Calculated properties

Task: estimate the PBEsol result for In3Al4P4As3 [R3m].
Answer: cell volume (hexagonal axes, Z = 3) 989.4 Å³

Q: What does PBEsol give for tetragonal Ag2Cu [P4/nmm]?
A: The cell volume is 89.38 Å³ and the number of formula units Z is 2.

Task: estimate the r2SCAN+rVV10 result for triclinic MoGe3P5 [P-1].
Answer: cell volume 1331 Å³ and number of formula units Z 8

Q: What does r2SCAN+rVV10 give for monoclinic BiAsN [Cm]?
A: The cell volume (Z = 4) is 349.0 Å³ and the volume per atom is 29.08 Å³.

Q: What does r2SCAN+rVV10 give for trigonal cesium nonachlorodibismuthate (Cs3Bi2Cl9) [P-3m1]?
A: The cell volume (Z = 1) is 462.3 Å³.

Q: What does r²SCAN give for orthorhombic Tm2AlSi2 [Immm]?
A: The cell volume (Z = 2) is 194.0 Å³.

Task: estimate the BEEF-vdW result for orthorhombic TiMo [Amm2].
Answer: cell volume 257.5 Å³ and number of formula units Z 8

Task: estimate the r²SCAN result for trigonal BaMn2F6 [P-31m].
Answer: cell volume (Z = 1) 149.2 Å³

Q: What does MACE-MPA-0 (machine-learned potential) give for tetragonal BaGaAlSe4 [P4/nbm]?
A: The cell volume is 421.3 Å³, the number of formula units Z is 2 and the volume per atom is 30.09 Å³.

Q: What does r2SCAN+rVV10 give for triclinic C8H15FN6O4S [P-1]?
A: The cell volume is 644.0 Å³ and the number of formula units Z is 2.

Task: estimate the MS2 result for Mg3Cd [P63/mmc].
Answer: cell volume 170.0 Å³ and number of formula units Z 2

Task: estimate the WC result for rock-salt SrO [Fm-3m].
Answer: cell volume 135.2 Å³ and number of formula units Z 4